Calculated properties

HSE06 run on rhombohedral yttrium gallium aluminum antimonide Y2Ga2AlSb5 (space group R3m) finished: calculated lowest direct band-gap energy E_dir = 0.901 eV
r²SCAN+U run on rhombohedral BiCr3(BO3)4 (space group R32) finished: pressure shift rate of the highest-frequency vibrational mode = 5.0 cm-1/GPa, mode Grüneisen parameter of the highest-frequency phonon = 0.69, minimum mode Grüneisen parameter for frequencies at or above 50 cm-1 = -8.3, B = 179 GPa
r²SCAN+U+rVV10 run on monoclinic manganese chromium oxide Mn5CrO12 (space group C2/m), at T = 600 K finished: phonon thermal conductivity along the a axis = 36 W/m·K, phonon thermal conductivity along b = 33 W/m·K, κ_lat (c axis) = 2.9 W/m·K
r2SCAN run on tetragonal Ir-Pd-Al compound Ir4PdAl5 (space group P4/mmm) finished: bare Drude plasma energy = 4.59 eV, minimum unscreened plasma energy over polarizations = 4.23 eV, negative of the ratio of the real to the imaginary part of the permittivity at 633 nm = 0.21, αs (opaque sample) = 45 %, daylight transmittance of a 10 nm film = 39 %, mean imaginary dielectric constant ε₂ due to interband transitions at wavelengths of 800 to 2500 nm = 30
r2SCAN run on tetragonal Sc-Ti-Al compound ScTi2Al5 (space group I4/mmm) (remark: metallic, and in good metals electrons carry most of the heat) finished: B/G = 1.29, vl = 7.86 km s⁻¹, transverse speed of sound = 4.85 km s⁻¹, Debye sound velocity vD = 5.35 km s⁻¹, Debye temperature θD = 624 K, κph,min = 1.5 W/m·K
HSE06 run on tetragonal lanthanum zirconium germanide LaZrGe (space group I4/mmm), neutral germanium monovacancy, vs. pure elements, 30 atoms/cell (remark: doubtful: it includes the strain energy of another functional's geometry) finished: E_f = 3.6 eV
r2SCAN run on orthorhombic Zr2Ta2SiGe (space group Imma) finished: ΔHf = -0.7 eV per atom
r²SCAN + SOC run on hexagonal lanthanum fluoride selenide (space group P6_3/mmc), hole transport finished: maximum PF/τ at 300 K = 6.4 ×10¹⁰ W/(m K² s), maximum PF/τ at 600 K = 17 ×10¹⁰ W/(m K² s), maximum PF/τ at 900 K = 31 ×10¹⁰ W/(m K² s)
r2SCAN run on monoclinic sodium yttrium pyrophosphate (space group P2_1) finished: isochoric specific heat capacity (298 K) = 0.642 J/(g K)
r2SCAN run on tetragonal CuGa2AsS2 (space group I-4m2), at T = 300 K finished: κL = 10 W/m·K, isotope-pure lattice thermal conductivity (LTC) = 10 W/m·K, phonon thermal conductivity κph in grains of size 100 nm = 4.5 W/m·K, phonon thermal diffusivity = 5.3 mm²/s, isochoric heat capacity per unit volume = 1.89 MJ/(m³ K), specific-heat-weighted anharmonic phonon linewidth in percent of frequency = 1.8
r²SCAN+rVV10 run on triclinic CuC10N4H4S4Cl2 (space group P-1) finished: antiferromagnetic ordering temperature = 1.8 K, mean-field estimate of the ordering temperature = 4.4 K, θCW = -4.4 K, magnon bandwidth = 2.3 meV, spin-wave velocity vsw (maximum) = 2.0 km s⁻¹
r2SCAN run on orthorhombic silver chromium tin selenide AgCrSnSe4 (space group Imma), at T = 600 K finished: cutoff frequency for 50% of the phonon heat transport = 30 cm⁻¹, cutoff frequency for 90% of the phonon heat transport = 92 cm⁻¹
r2SCAN run on tetragonal cesium copper fluoride Cs2CuF4 (space group I4/mmm) finished: magnetization M = 0.1 μB per atom
PET-OMat-S (machine-learned potential) run on SrAl2TiO6 (space group R-3) finished: average volume per atom = 13 Å³ per atom
r²SCAN+rVV10 with HSE06 band edges run on orthorhombic barium yttrium silver selenide BaYAgSe3 (space group Cmcm), selenium monovacancy, 8f site, fractional coordinates 0, 0.36, 0.05 (remark: further charges may be stable) finished: FWHM at 300 K of the luminescence from electron capture by a centre of charge +1 = 0.39 eV
r2SCAN run on orthorhombic strontium iron boride SrFe2B6 (space group Immm) finished: max. atomic-sphere spin moment ms = 1.63 μB
r²SCAN+U shifted to the HSE06 gap run on rhombohedral FeTi3V2(PO4)6 (space group R3) finished: static index of refraction (electronic only) = 2.00, ion-clamped dielectric constant = 4.00, refractive index n (λ = 589 nm) = 1.72, long-wavelength birefringence = 0.294, optical birefringence at 589 nm = 0.352, direct absorption onset at α = 1 μm⁻¹ = 1.10 eV
r2SCAN run on tetragonal scandium iron cobalt boride Sc2FeCo5B2 (space group P4/mbm) finished: C11 = 346 GPa, C12 = 113 GPa, C13 = 117 GPa, C33 = 334 GPa, C44 = 135 GPa, C66 = 126 GPa
r2SCAN run on Sr3Mg9Ag2 (space group Immm) finished: Sr 4d projected DOS at the Fermi level (states/eV per Sr atom) = 0.99, Ag 4d projected DOS at the Fermi level (states/eV per Ag atom) = 0.029
PET-MAD-S 1.6 (machine-learned potential) run on tetragonal calcium scandium phosphide CaScP (space group P4/nmm) finished: lowest zone-centre optic mode frequency (negative when imaginary) = 156.7 cm⁻¹
LDA run on Sc2Pb (space group P4/nmm) finished: average DOS within approximately ±0.2 eV of the Fermi level = 0.840 states/eV per atom
r²SCAN+rVV10 run on TiAlN2(001) [P4/mmm] [rock salt (100)] deposited on TeO2(101) [P4_12_12] (remark: this method failed a lab check: work of separation) finished: work of separation = 2.15 J m⁻²
r2SCAN run on Nb4AlC3 MAX phase, at T = 600 K finished: median group speed of heat-carrying modes in the direction of best heat conduction = 2.0 km s⁻¹, median heat-carrier lifetime in the most thermally conductive direction = 13 ps
HSE06 run on trigonal Ba3AgSb2O9 (space group P-3m1), neutral antisite silver on the antimony sublattice, vs. pure elements, 45 atoms/cell (remark: doubtful: it includes the strain energy of another functional's geometry) finished: E_f = 6.0 eV
r2SCAN run on rhombohedral yttrium molybdenum oxide Y6MoO12 (space group R-3) finished: Y RMS displacement per axis at 0 K = 0.035 Å, Mo RMS displacement per axis at 0 K = 0.031 Å, O RMS displacement per axis at 0 K = 0.056 Å
PBEsol run on pyrite cobalt disulfide finished: ΔHf = -0.5 eV per atom [measured: formation enthalpy -153.2 kJ/mol (298 K)]
r2SCAN run on rhombohedral titanium palladium carbide Ti2PdC (space group R3m) finished: ratio of absorption cross-section to particle volume for a small sphere suspended in water at wavelengths of 400 to 700 nm = 13 μm²/μm³, ratio of absorption cross-section to particle volume for a small sphere suspended in water at wavelengths of 700 to 1350 nm = 7.0 μm²/μm³
PBEsol run on orthorhombic tantalum monoboride (space group Cmcm), (1 3 0) surface finished: vacuum work function = 4.7 eV [measured: TaB (Cmcm): work function 2.9 eV]
r²SCAN+D3(BJ) run on trigonal lithium hexafluorotitanate (space group P-31m), shear strain of +3.38% between the [0001] and [1-100] directions finished: strain energy Es = 1.931 meV/atom, shear stress = 1.848 GPa
r2SCAN run on orthorhombic actinium manganese nitride AcMnN2 (space group Cmce) finished: weight fraction released as N2 in the first step = 4.5 %
HSE06 run on tetragonal Nb-W-Al compound NbW2Al (space group P4/mmm), P4/mmm configuration, 33% heteroatomic pairs finished: average DOS within approximately ±0.4 eV of the Fermi level = 0.517 states/eV per atom
r²SCAN + SOC run on HgIn2S4 (space group Fd-3m) (remark: The undoped crystal's own electrons and holes change the coefficient by 10 μV/K or more up to 10¹⁹ per cm³ at 900 K, and the second set's often at heavier doping and lower temperature too. Those values hang on the gap, and on giving electrons and holes the same relaxation time. r2SCAN usually makes a gap too narrow. HSE06 gives these bands a gap of 1.42 eV) finished: intrinsic carrier conc. (T = 600 K) = 6.6e+15 cm⁻³, intrinsic carrier conc. (T = 900 K) = 2.4e+17 cm⁻³